We ran isotropic Eliashberg theory in r2SCAN on hexagonal ZnPdY (No. 189) and found that its isotropic Eliashberg Tc (r2SCAN) is 2.6 K.